Calculated properties

Formula	Symmetry	Method	Spin polarisation of current [%]
Li4MnU3Se8	R-3m	r²SCAN	100
Cs$_{3}$Mo$_{6}$O$_{2}$(PO$_{4}$)$_{2}$(P$_{2}$O$_{7}$)$_{4}$	P-1, No. 2	r²SCAN+U	100
Rb4U3PuSe8	R-3m	r²SCAN+rVV10	100